DFT results

ZnMgO2 [No. 156] | MACE-MPA-0 (machine-learned potential) | conventional cell volume: 119.0 Å³ | number of atoms in the cell: 12 | volume per atom: 9.921 Å³
TiCaSe2 [No. 59] | r²SCAN | cell volume V (Z = 20): 1803 Å³ | volume per atom: 22.54 Å³
SCl4 (sulfur tetrachloride) [No. 217] | r²SCAN | unit cell volume: 1118 Å³ | number of atoms in the cell: 40 | volume per atom: 27.95 Å³
Ga3PAsSb [No. 8] | r2SCANh | unit-cell volume (24 atoms): 568.7 Å³ | volume per atom: 23.70 Å³
GaSc2P [No. 63] | MACE-MPA-0 (machine-learned potential) | conventional cell volume (Z = 4): 314.3 Å³
Lu3As2S [No. 164] | r²SCAN | unit-cell volume (Z = 1): 130.2 Å³
Zn2Au4Zr3 [No. 12] | r²SCAN | cell volume (18 atoms): 320.6 Å³ | volume per atom: 17.81 Å³
C18H10Cl2O2Se2 [No. 2] | HSE06+D3 | conventional cell volume: 401.5 Å³ | number of atoms in the cell: 34
MgCa2Te3 [No. 164] | WC | cell volume V: 176.4 Å³ | number of atoms in the cell: 6
CuPtDyGe2 [No. 129] | PBE | unit cell volume: 180.8 Å³ | number of atoms in the cell: 10 | volume per atom: 18.08 Å³
Hg2Mg2SeTe3 [No. 115] | PBEsol | unit cell volume: 259.6 Å³ | number of formula units Z: 1 | volume per atom: 32.46 Å³
Al2CoPt2MnTi2 [No. 5] | r²SCAN (remark: not the ground state; doubtful) | cell volume: 661.6 Å³ | number of formula units Z: 6
GaNiMg2 [No. 216] | r²SCAN | unit-cell volume (16 atoms): 242.1 Å³
M′-type samarium tantalate | r²SCAN | unit cell volume: 154.0 Å³ | number of atoms in the cell: 12 | volume per atom: 12.83 Å³
La2CaSb2 [No. 127] | r²SCAN | unit cell volume (10 atoms): 326.4 Å³
NiAs-type niobium monosulfide [No. 194] | HSE06 | unit-cell volume: 61.00 Å³ | number of atoms in the cell: 4 | volume per atom: 15.25 Å³
Al2Au2Mg2Sr [No. 166] | TPSS | unit cell volume (hexagonal axes): 472.3 Å³ | number of atoms in the cell: 21 | volume per atom: 22.49 Å³
Cd3SeTe2 [No. 8] | PBE | unit cell volume (24 atoms): 816.6 Å³ | volume per atom: 34.02 Å³
LiMnSb [P4/nmm] | PBEsol (remark: not the ground state) | unit cell volume: 124.9 Å³ | number of atoms in the cell: 6 | volume per atom: 20.82 Å³
Sc2InN3 [Immm] | PBEsol | unit-cell volume (Z = 2): 139.5 Å³
BiPb3Cs [No. 107] | r²SCAN | unit-cell volume: 400.3 Å³ | number of atoms in the cell: 10
GeSe2 (germanium diselenide) [No. 92] | r2SCAN+rVV10 | unit cell volume: 320.5 Å³ | number of atoms in the cell: 12
Sc2GaAlN4 [I-4] | PBEsol | unit cell volume: 199.9 Å³ | number of atoms in the cell: 16
NiY2Si2 [No. 63] | r²SCAN | unit cell volume: 396.0 Å³ | number of atoms in the cell: 20
YF3 [Pm-3m] | r²SCAN | conventional cell volume (4 atoms): 82.44 Å³
RhCaP [No. 187] | LDA | unit cell volume: 55.83 Å³ | number of formula units Z: 1
SnPd5 [No. 155] | HISS+SOC | unit cell volume (hexagonal axes, 18 atoms): 279.8 Å³ | volume per atom: 15.54 Å³
CoPtGe [No. 216] | PBEsol | cell volume (Z = 4): 175.7 Å³ | volume per atom: 14.64 Å³
Ru2CuAl3 [Cmmm] | r²SCAN | unit cell volume: 157.1 Å³ | number of atoms in the cell: 12
CoNb8 [No. 139] | PET-OMat-S (machine-learned potential) | volume of the conventional unit cell: 314.2 Å³ | number of atoms in the cell: 18 | volume per atom: 17.46 Å³
Ga3IrSc4 [No. 123] | r²SCAN | cell volume V: 144.9 Å³ | number of formula units Z: 1
Ni3In [No. 139] | SevenNet-l3i5 (machine-learned potential) | cell volume V: 104.0 Å³ | number of formula units Z: 2